DFT results

With PET-OMAD-S (machine-learned potential), we obtain for SrPb3Te4 (Pm-3m) a shear modulus (Hill average) of 18.77 GPa, a Young's modulus (Hill average) of 47.79 GPa, a highest zone-centre vibration of the computed cell of 139.6 cm⁻¹, an energy of mixing from SrTe and PbTe in the Fm-3m structure of 5.927 meV/atom, a Poisson's ratio (Hill average) of 0.273 and a longitudinal speed of sound in a polycrystal of 2.851 km/s. Calculations on tantalum arsenide (I41md, no. 109) with DFT-PBEsol yield a shear modulus (Hill average) of 99.78 GPa, a Young's modulus (Hill average) of 255.0 GPa, an elastic constant C11 of 308.1 GPa, an elastic constant C12 of 168.7 GPa, an elastic constant C13 of 132.5 GPa and an elastic constant C33 of 255.9 GPa. With DFT-PBEsol, we obtain for Ru2 Ti1 V1 (Fm-3m, no. 225) a shear modulus (Hill average) of 106.2 GPa, a Young's modulus (Hill average) of 279.7 GPa, a highest zone-centre vibration of the computed cell of 246.9 cm⁻¹, an energy of mixing from VRu and TiRu in the Pm-3m structure of 14.87 meV/atom, a Poisson's ratio (Hill average) of 0.317 and a longitudinal speed of sound in a polycrystal of 6.561 km/s. Calculations on Ag1 Cd1 (Pm-3m, no. 221) with PET-OMAD-S (machine-learned potential) yield a shear modulus (Hill average) of 16.27 GPa, a Young's modulus (Hill average) of 46.03 GPa, an elastic constant C11 of 90.25 GPa, an elastic constant C12 of 89.83 GPa, an elastic constant C44 of 53.21 GPa and a Poisson's ratio (Hill average) of 0.415. Experiment gives unstrained ZnSe (F-43m) a shear modulus of 29.1 GPa and a Young's modulus of 69.6 GPa. With DFT-PBE, we obtain for zinc(II) selenide (P63mc, no. 186) (lattice parameters set to ZnS values) a shear modulus (Hill average) of 22.34 GPa, a Young's modulus (Hill average) of 62.72 GPa, an elastic constant C11 of 138.4 GPa, an elastic constant C12 of 99.00 GPa and an elastic constant C13 of 83.20 GPa. Calculations on β-cadmium indium selenide (I-4, no. 82) with DFT-PBEsol yield a shear modulus (Hill average) of 15.47 GPa, a Young's modulus (Hill average) of 39.43 GPa, an elastic constant C11 of 39.76 GPa, an elastic constant C12 of 21.88 GPa and an elastic constant C13 of 24.10 GPa. Experiment gives KCl (Fm-3m) a shear modulus of 9.47 GPa (300 K), a Young's modulus of 24 GPa (298 K, forged single crystal), a C11 of 39.8 GPa (rock-salt, single crystal, 293 K), a C12 of 6.6 GPa (single crystal, 300 K, adiabatic), a C44 of 6.27 GPa (sylvite, single crystal, 298 K) and a Poisson's ratio of 0.27 (sylvite, isotropic polycrystal average). With DFT-PBE, we obtain for rocksalt potassium chloride a shear modulus (Hill average) of 9.46 GPa, a Young's modulus (Hill average) of 23.92 GPa, an elastic constant C11 of 37.99 GPa, an elastic constant C12 of 6.35 GPa, an elastic constant C44 of 6.62 GPa and a Poisson's ratio (Hill average) of 0.264. With EAM (force field), we obtain for Co1 Fe8 Ni7 (P2/m, no. 10) a shear modulus (Hill average) of 51.41 GPa and a Young's modulus (Hill average) of 137.3 GPa.